Calculated properties

When trigonal NiBTe3 (P-31m) is calculated with r2SCAN+rVV10, the calculated bandgap is 0.0 eV. When tetragonal Ni-Cu-Zn compound NiCu2Zn5 (I4/mmm) is calculated with r2SCAN, the Cu NQCC (absolute value) is 9.54 MHz and the highest Cu NQR frequency is 4.77 MHz. When tetragonal Mg-Pd-Ga compound Mg5Pd4Ga (P4/mmm) is calculated with r2SCAN, the hyperbolic spectral bandwidth Δ(ħω) is 0.00 eV and the average interband ε₂ between 800 and 2500 nm is 36. When a neutral N vacancy in CaZr20Nb6N27 (R-3m) (N-rich) is calculated with r2SCAN, the defect formation energy is 2.8 eV. We ran GW (G0W0@HSE06) on monoclinic barium lanthanum tantalum oxide Ba2LaTaO6 (C2/m) (biaxially strained by -2% in the (001) plane) and found that its calculated bandgap is 5.4 eV. When amorphous GeTeSe (atomic ratio Ge:Te:Se = 12:24:64) is calculated with r2SCAN+rVV10 (remark: a learned potential made the glass), the density is 4.687 g cm⁻³, the Young's modulus of elasticity is 15.720 GPa, the average number of nearest neighbors per atom is 2.287, the average distance between bonded atoms is 2.473 Å and the formation energy is -0.008 eV per atom. We ran r2SCAN with spin–orbit coupling on CB electrons in tetragonal In2MgGeN4 (I-42m) and found that its Seebeck coefficient (1e+18 cm⁻³ doping, 900 K) is -397 μV/K, its Seebeck coefficient (1e+19 cm⁻³ doping, 900 K) is -209 μV/K and its Seebeck coefficient (1e+20 cm⁻³ doping, 900 K) is -75 μV/K. When a substitutional Al impurity at the Be site in orthorhombic zinc beryllium oxide Zn2BeO3 (Imm2) (Δμ at the growth limit of lowest defect ΔHf) is calculated with r2SCAN with HSE06 band edges (remark: further charges may be stable), the energy of formation for net charge +1 with the electron chemical potential at the VBM is -2.60 eV and the energy of formation for net charge 0 with the electron chemical potential at the VBM is 0.92 eV. We ran r2SCAN on cubic erbium iridium germanide Er3Ir4Ge13 (Pm-3n) and found that its nearest-neighbour bond length d(Ir–Ge) is 2.48 Å, its smallest germanium–germanium separation d_min is 2.58 Å and its nearest-neighbour bond length d(Er–Ge) is 3.11 Å. When tetragonal lanthanum cobalt iridium nitride La2CoIrN (P4/mmm) is calculated with r2SCAN, the orbital-resolved DOS at EF for La 5d (eV⁻¹ per La atom) is 0.17, the orbital-resolved DOS at EF for La 4f (eV⁻¹ per La atom) is 0.034, the orbital-resolved DOS at EF for Co 3d (eV⁻¹ per Co atom) is 0.72, the orbital-resolved DOS at EF for Ir 5d (eV⁻¹ per Ir atom) is 0.35 and the orbital-resolved DOS at EF for N 2p (eV⁻¹ per N atom) is 0.091. We ran PBE+D3 on tetragonal chromium germanide Cr5Ge3 (I4/mcm) and found that its ΔHf is 0.0 eV per atom. We ran r2SCAN on monoclinic manganese palladium antimonide MnPdSb6(10-1) (C2/m) and found that its γ_surf is 0.6 J m⁻².